Calculated properties

At the r2SCAN level, orthorhombic barium copper oxide Ba3Cu2O5 (Immm) shows a lowest optical phonon frequency at Γ (imaginary shown as negative) of 69.58 1/cm.
At the r2SCAN level, triclinic Ni4RhCu7 intermetallic (P-1) shows a volume per atom of 11.3 A^3/atom.